DFT results

Cu$_3$TaS$_4$ (copper tantalum sulfide) (I$\bar{4}$2m, no. 121) / GGA-PBEsol / wavenumber of the lowest-lying optical phonon at the Brillouin zone centre (negative if imaginary): 61.28 cm^-1
rutile SnO2 (P42/mnm) / LDA / calculated band-gap energy: 1.15 eV; vs experiment: band gap = 3.7 eV (rutile, 0 K)